ordered Ba0.5Sr0.5TiO3 (space group Pmm2) by GGA-PBEsol -> unit-cell volume 122.9 Å³, number of atoms in the cell 10, volume per atom 12.29 Å³
CuLa3O6 (space group P2/m) by SevenNet-0 (machine-learned potential) -> conventional cell volume (Z = 1) 150.7 Å³, volume per atom 15.07 Å³
SnZr2 (space group P6_3/mmc) by r²SCAN+SOC -> cell volume V 132.4 Å³, number of formula units Z 2
SbB6N7 (space group Fmm2) by PBE+D3(BJ) -> unit cell volume (56 atoms) 563.1 Å³
C10H6N4O4 (space group P21/c) by r²SCAN+rVV10 -> unit-cell volume (48 atoms) 486.2 Å³, volume per atom 10.13 Å³
Ba2SiSb4 (space group P-1) by r2SCAN meta-GGA -> volume of the conventional unit cell (Z = 2) 483.4 Å³
NbSiP (space group P4/nmm) by GGA-PBE -> cell volume (Z = 2) 91.50 Å³, volume per atom 15.25 Å³
Si (space group C2/m) by DFT-LDA -> unit cell volume (16 atoms) 325.0 Å³, volume per atom 20.31 Å³
Hf2Se3 (space group C2/m) by DFT-LDA -> conventional cell volume (20 atoms) 420.2 Å³
BaAg2GaSn (space group Imm2) by r2SCAN meta-GGA -> cell volume (Z = 2) 251.4 Å³
PbRbIBr2 (space group Cmc2_1) by AM05 -> cell volume (Z = 4) 790.8 Å³
Rh2LaSi2N (space group I4/mmm) by HSE06 hybrid DFT -> volume of the conventional unit cell 188.0 Å³, number of formula units Z 2
Sn2ZrSr2BaO9 (space group P3m1) by GGA-PBEsol -> cell volume (15 atoms) 207.0 Å³
VNa3O4 (space group Pmn2_1) by r2SCAN meta-GGA -> unit cell volume 235.2 Å³, number of atoms in the cell 16, volume per atom 14.70 Å³
BaCO3 (space group C2/m) by SevenNet-0 (machine-learned potential) -> unit cell volume 326.7 Å³, number of formula units Z 4
VHf2N3 (space group P-3m1) by r2SCAN meta-GGA -> volume of the conventional unit cell (6 atoms) 65.58 Å³, volume per atom 10.93 Å³